{"compound": "Au4Mg2Y3", "space_group": "Amm2", "method": "DFT-r2SCAN", "ε″ (interband, 0.5 eV)": 90, "ε″ (interband, 0.75 eV)": 46, "ε″ (interband, 1 eV)": 31, "ε″ (interband, 1.25 eV)": 23, "ε″ (interband, 1.5 eV)": 17, "ε″ (interband, 2 eV)": 17}
{"compound": "SrMg2InSn", "space_group": "I4mm", "method": "DFT-r2SCAN", "ε″ (interband, 3 eV)": 16, "ε″ (interband, 5 eV)": 4.2}
{"compound": "Y2Zn6Ge3", "space_group": "P-62m", "method": "DFT-r2SCAN", "ε″ (interband, 0.5 eV)": 6.0, "ε″ (interband, 0.75 eV)": 9.7, "ε″ (interband, 1 eV)": 23, "ε″ (interband, 1.25 eV)": 22, "ε″ (interband, 1.5 eV)": 25, "ε″ (interband, 2 eV)": 39}
{"compound": "SrPd2SbAs", "space_group": "I4/mmm", "method": "DFT-r2SCAN", "ε″ (interband, 3 eV)": 8.3, "ε″ (interband, 5 eV)": 6.4}
{"compound": "Ag2Ca3Mg9", "space_group": "Immm", "method": "DFT-r2SCAN", "ε″ (interband, 3 eV)": 4.1, "ε″ (interband, 5 eV)": 2.1}
{"compound": "Ca2CuAl3", "space_group": "P63/mmc", "method": "DFT-r2SCAN", "ε″ (interband, 0.5 eV)": 84, "ε″ (interband, 0.75 eV)": 64, "ε″ (interband, 1 eV)": 47, "ε″ (interband, 1.25 eV)": 34, "ε″ (interband, 1.5 eV)": 23, "ε″ (interband, 2 eV)": 18}
{"compound": "CaMg3Ni2", "space_group": "P6/mmm", "method": "DFT-r2SCAN", "ε″ (interband, 3 eV)": 7.0, "ε″ (interband, 5 eV)": 2.8}
{"compound": "AtS8Ta2", "space_group": "I422", "method": "r2SCAN+rVV10", "ε″ (interband, 0.5 eV)": 5.2, "ε″ (interband, 0.75 eV)": 3.3, "ε″ (interband, 1 eV)": 2.7, "ε″ (interband, 1.25 eV)": 1.8, "ε″ (interband, 1.5 eV)": 1.7, "ε″ (interband, 2 eV)": 3.4}
{"compound": "CoNi2Zn", "space_group": "Cmmm", "method": "DFT-r2SCAN", "ε″ (interband, 0.5 eV)": 49, "ε″ (interband, 0.75 eV)": 58, "ε″ (interband, 1 eV)": 43, "ε″ (interband, 1.25 eV)": 32, "ε″ (interband, 1.5 eV)": 26, "ε″ (interband, 2 eV)": 20}
{"compound": "NiPtGa2", "space_group": "C2/m", "method": "DFT-r2SCAN", "ε″ (interband, 0.5 eV)": 61, "ε″ (interband, 0.75 eV)": 42, "ε″ (interband, 1 eV)": 26, "ε″ (interband, 1.25 eV)": 20, "ε″ (interband, 1.5 eV)": 19, "ε″ (interband, 2 eV)": 17}
{"compound": "Pd9Ta2Zn", "space_group": "P4/mmm", "method": "DFT-r2SCAN", "ε″ (interband, 0.5 eV)": 14, "ε″ (interband, 0.75 eV)": 18, "ε″ (interband, 1 eV)": 25, "ε″ (interband, 1.25 eV)": 35, "ε″ (interband, 1.5 eV)": 45, "ε″ (interband, 2 eV)": 41}
{"compound": "Au2B3Ir4", "space_group": "Amm2", "method": "DFT-r2SCAN", "ε″ (interband, 0.5 eV)": 41, "ε″ (interband, 0.75 eV)": 40, "ε″ (interband, 1 eV)": 34, "ε″ (interband, 1.25 eV)": 27, "ε″ (interband, 1.5 eV)": 22, "ε″ (interband, 2 eV)": 17}
{"compound": "Ga3GeLa2Pt4", "space_group": "P-4m2", "method": "DFT-r2SCAN", "ε″ (interband, 3 eV)": 7.8, "ε″ (interband, 5 eV)": 8.1}
{"compound": "S4Zr3", "space_group": "Cmmm", "method": "DFT-r2SCAN", "ε″ (interband, 3 eV)": 2.8, "ε″ (interband, 5 eV)": 6.2}
{"compound": "Cs7O", "space_group": "P-6m2", "method": "DFT-r2SCAN", "ε″ (interband, 0.5 eV)": 7.7, "ε″ (interband, 0.75 eV)": 2.8, "ε″ (interband, 1 eV)": 1.7, "ε″ (interband, 1.25 eV)": 1.2, "ε″ (interband, 1.5 eV)": 0.77, "ε″ (interband, 2 eV)": 0.56}
{"compound": "ScZr2Cu", "space_group": "I4/mmm", "method": "DFT-r2SCAN", "ε″ (interband, 3 eV)": 12, "ε″ (interband, 5 eV)": 9.0}
{"compound": "In4IrS", "space_group": "Imma", "method": "DFT-r2SCAN", "ε″ (interband, 0.5 eV)": 32, "ε″ (interband, 0.75 eV)": 13, "ε″ (interband, 1 eV)": 11, "ε″ (interband, 1.25 eV)": 13, "ε″ (interband, 1.5 eV)": 14, "ε″ (interband, 2 eV)": 13}
{"compound": "orthorhombic IrV", "method": "DFT-r2SCAN", "ε″ (interband, 3 eV)": 38, "ε″ (interband, 5 eV)": 13}
{"compound": "AlNiRuY2", "space_group": "Imm2", "method": "DFT-r2SCAN", "ε″ (interband, 3 eV)": 16, "ε″ (interband, 5 eV)": 6.1}
{"compound": "As3GeRh4Sr2", "space_group": "P-4m2", "method": "DFT-r2SCAN", "ε″ (interband, 3 eV)": 7.4, "ε″ (interband, 5 eV)": 5.9}
{"compound": "Ag2AsSnTe4", "space_group": "P2/m", "method": "r2SCAN+rVV10", "ε″ (interband, 3 eV)": 21, "ε″ (interband, 5 eV)": 2.8}
{"compound": "Rh", "space_group": "Fm-3m", "method": "DFT-r2SCAN", "ε″ (interband, 0.5 eV)": 80, "ε″ (interband, 0.75 eV)": 60, "ε″ (interband, 1 eV)": 58, "ε″ (interband, 1.25 eV)": 54, "ε″ (interband, 1.5 eV)": 48, "ε″ (interband, 2 eV)": 30}
{"compound": "Sb4Zr5", "space_group": "P63/mcm", "method": "DFT-r2SCAN", "ε″ (interband, 3 eV)": 14, "ε″ (interband, 5 eV)": 12}
{"compound": "AgBaIn2Zn", "space_group": "Imm2", "method": "DFT-r2SCAN", "ε″ (interband, 0.5 eV)": 48, "ε″ (interband, 0.75 eV)": 30, "ε″ (interband, 1 eV)": 26, "ε″ (interband, 1.25 eV)": 28, "ε″ (interband, 1.5 eV)": 20, "ε″ (interband, 2 eV)": 23}
{"compound": "AgCuScSe3", "space_group": "Cmcm", "method": "r2SCAN+rVV10", "ε″ (interband, 0.5 eV)": 21, "ε″ (interband, 0.75 eV)": 14, "ε″ (interband, 1 eV)": 10, "ε″ (interband, 1.25 eV)": 6.0, "ε″ (interband, 1.5 eV)": 2.4, "ε″ (interband, 2 eV)": 2.8}
{"compound": "BaMg9Zn2", "space_group": "I41/amd", "method": "DFT-r2SCAN", "ε″ (interband, 3 eV)": 6.2, "ε″ (interband, 5 eV)": 1.4}
{"compound": "Ir2La3Mg3Pt", "space_group": "P-62m", "method": "DFT-r2SCAN", "ε″ (interband, 0.5 eV)": 95, "ε″ (interband, 0.75 eV)": 60, "ε″ (interband, 1 eV)": 45, "ε″ (interband, 1.25 eV)": 33, "ε″ (interband, 1.5 eV)": 23, "ε″ (interband, 2 eV)": 18}
{"compound": "GeRbSnTe3", "space_group": "Cmcm", "method": "r2SCAN+rVV10", "ε″ (interband, 0.5 eV)": 4.7, "ε″ (interband, 0.75 eV)": 1.7, "ε″ (interband, 1 eV)": 2.2, "ε″ (interband, 1.25 eV)": 6.8, "ε″ (interband, 1.5 eV)": 9.8, "ε″ (interband, 2 eV)": 8.9}
{"compound": "C2GeNb4S", "space_group": "P-6m2", "method": "DFT-r2SCAN", "ε″ (interband, 3 eV)": 13, "ε″ (interband, 5 eV)": 10}
{"compound": "Mg4InSn3", "space_group": "Pmmm", "method": "DFT-r2SCAN", "ε″ (interband, 3 eV)": 15, "ε″ (interband, 5 eV)": 2.0}
{"compound": "Fe3InSn5", "space_group": "P6/mmm", "method": "DFT-r2SCAN", "ε″ (interband, 3 eV)": 13, "ε″ (interband, 5 eV)": 6.8}
{"compound": "SrMnFeP2", "space_group": "I-4m2", "method": "DFT-r2SCAN", "ε″ (interband, 3 eV)": 9.1, "ε″ (interband, 5 eV)": 7.8}